According to GGA-PBEsol, zinc metatitanate (ZnTiO3) in Pm-3m has a volume of the conventional unit cell of 54.88 Å³ and a number of formula units Z of 1.
According to GGA-PBEsol, GaSnTe2 in P4/mmm has a unit cell volume of 111.3 Å³, a number of formula units Z of 1 and a volume per atom of 27.82 Å³.
According to SevenNet-l3i5 (machine-learned potential), LuNiGa2 in Cmcm has a unit cell volume of 266.1 Å³ and a number of formula units Z of 4.
According to r²SCAN, Fe5GaAl2 in I4/mmm has a unit cell volume of 200.6 Å³, a number of atoms in the cell of 16 and a volume per atom of 12.54 Å³.
According to r²SCAN, CdIn2GeN4 in I-42m has a conventional cell volume (Z = 2) of 229.0 Å³ and a volume per atom of 14.31 Å³.
At the GGA-PBEsol level, Ca3MgGe2 in Pn-3m shows a volume of the conventional unit cell (Z = 2) of 337.8 Å³.
At the PBE+D3(BJ) level, 4H-tin diselenide in P63mc shows a cell volume V of 153.3 Å³ and a number of atoms in the cell of 6.
At the r²SCAN level, Ni7Rh in Fm-3m shows a unit cell volume (32 atoms) of 354.2 Å³.